Q: What does DFT (PBE) give for PbVO2Se (P4/mmm)?
A: The conventional cell volume is 80.91 Å³ and the number of formula units Z is 1.

Q: What does r2SCAN+rVV10 give for barium selenide (Ba4Se3) (R-3m)?
A: The conventional cell volume (hexagonal axes, Z = 3) is 867.5 Å³.

Q: What does PBE+D3(BJ) give for AlB3P4 (Imm2)?
A: The conventional cell volume is 268.7 Å³ and the number of formula units Z is 2.

Q: What does PET-MAD-S 1.6 (machine-learned potential) give for zirconium molybdenum nitride (ZrMoN2) (R-3m)?
A: The conventional cell volume (hexagonal axes) is 132.7 Å³ and the number of atoms in the cell is 12.

Task: estimate the DFT (r2SCAN) result for Cu2Cs6Si2Te7Se (Pm).
Answer: conventional cell volume 748.4 Å³ and number of atoms in the cell 18

Task: estimate the DFT (PBE) result for Na2RbHSe2 (I4mm).
Answer: conventional cell volume 324.6 Å³ and number of formula units Z 2

Q: What does PET-OMat-S+D3(BJ) (machine-learned potential) give for monoclinic HfO2?
A: The conventional cell volume is 137.8 Å³ and the number of atoms in the cell is 12.

Q: What does DFT (PBE) give for yttrium aluminum oxide (Y3AlO6) (Cm)?
A: The conventional cell volume is 297.1 Å³ and the number of atoms in the cell is 20.